Simulation summary

tetragonal F1 Se2 Sr1 Y1 (P4/nmm, tetragonal) by r2SCAN -> ratio of bulk to shear moduli (K/G) 2.71, speed of longitudinal sound waves 4.24 km s⁻¹, transverse elastic wave velocity v_t 2.11 km s⁻¹, average speed of sound 2.37 km s⁻¹, Θ_D 243 K, minimal lattice thermal conductivity (k_min) 0.56 W/m·K
tetragonal C1 Fe1 Mg1 Y2 (P4/mmm, tetragonal) by r2SCAN (remark: metallic, and in good metals electrons carry most of the heat) -> ratio of bulk to shear moduli (K/G) 1.62, speed of longitudinal sound waves 5.67 km s⁻¹, transverse elastic wave velocity v_t 3.30 km s⁻¹, average speed of sound 3.66 km s⁻¹, Θ_D 405 K, minimal lattice thermal conductivity (k_min) 0.94 W/m·K